First-principles data

monoclinic SrY$_3$Pd$_4$ (space group Cm) was studied in DFT (r2SCAN), where its conventional cell volume (16 atoms) equals 374.5 Å³.
Within HSE06+D3(BJ), TiPt2S2Se4 (space group P3m1) is found to have a unit cell volume (Z = 1) of 172.9 Å³ and a volume per atom of 19.21 Å³.
Within DFT-PBEsol, orthorhombic GaTlBi$_2$ (space group Ama2) is found to have a cell volume V (Z = 8) of 1139 Å³.
Within PET-MAD-S 1.6 (machine-learned potential), monoclinic WMoO$_4$ (space group P2$_1$/c) is found to have a conventional cell volume of 131.7 Å³ and a number of formula units Z of 2.
Within PET-OMat-S (machine-learned potential), HfTaN2 (space group P-6m2) is found to have a cell volume (4 atoms) of 44.55 Å³.
rhombohedral AuPd$_3$ (space group R-3m) was studied in EAM (force field), where its volume of the conventional unit cell (hexagonal axes, Z = 3) equals 183.5 Å³.
Within MACE-MPA-0 (machine-learned potential), orthorhombic SrNb$_2$O$_6$ (strontium metaniobate) (space group Pbcn) is found to have a volume of the unit cell of 507.9 Å³ and a number of formula units Z of 4.
AlTi3O8 (space group Pmmn) was studied in r2SCAN+U, where its unit-cell volume (Z = 2) equals 267.1 Å³.